DFT results

Within r2SCAN+U, Li2Mn2F7 (P-1) is found to have a cell volume (Z = 2) of 277.0 Å³.

hexagonal MnSb was studied in DFT-PBE, where its cell volume (4 atoms) equals 81.24 Å³ and its volume per atom equals 20.31 Å³.

Tl₆SnBr₈ (Fm3̄m) was studied in r2SCAN+rVV10, where its unit cell volume (60 atoms) equals 2279 Å³.

Within PET-OMAD-S (machine-learned potential), Ag₃In₄ (R3̄m) is found to have a unit cell volume (hexagonal axes) of 440.8 Å³ and a number of atoms in the cell of 21.

FePd (I4₁/amd) was studied in DFT (LDA), where its cell volume V equals 102.3 Å³, its number of formula units Z equals 4 and its volume per atom equals 12.78 Å³.

BaMgTe₂ (I4̄2d) was studied in HSEsol, where its unit cell volume (16 atoms) equals 576.0 Å³ and its volume per atom equals 36.00 Å³.

Within DFT-HSE06, YBiO3 (R-3) is found to have a unit cell volume (hexagonal axes) of 464.6 Å³ and a number of formula units Z of 6.

Within r2SCAN+rVV10, U₂O₃Cl₄ (C2/m) is found to have a cell volume of 814.0 Å³ and a number of formula units Z of 4.

TiWO₅ (Pm) was studied in PET-MAD-S 1.6 (machine-learned potential), where its unit cell volume equals 167.6 Å³ and its number of atoms in the cell equals 14.

Within DFT-PBE, Mn₄FeP₃ (P6₃22) is found to have a unit cell volume (16 atoms) of 178.1 Å³ and a volume per atom of 11.13 Å³.

Within GFN1-xTB (tight binding), Pb6MgZnSe8 (P2/m) is found to have a cell volume of 396.1 Å³ and a number of formula units Z of 1.

ZrTeS (Pm) was studied in r2SCAN+rVV10, where its cell volume equals 150.7 Å³, its number of formula units Z equals 2 and its volume per atom equals 25.11 Å³.

V₈FeCoZn₂ (I4/mmm) was studied in PET-OMat-S (machine-learned potential), where its unit cell volume equals 316.0 Å³ and its number of formula units Z equals 2.

Within PET-OMat-S (machine-learned potential), Li4NiN2 (Immm) (remark: not the ground state) is found to have a volume of the unit cell (Z = 2) of 171.3 Å³.

Within DFT-HSE06, pyrophanite (MnTiO3) (R-3) is found to have a unit cell volume (hexagonal axes) of 324.6 Å³ and a number of formula units Z of 6.

Within DFT-r2SCAN, BaMg₂Sb₂ (P3̄m1) is found to have a unit-cell volume (Z = 1) of 162.8 Å³ and a volume per atom of 32.56 Å³.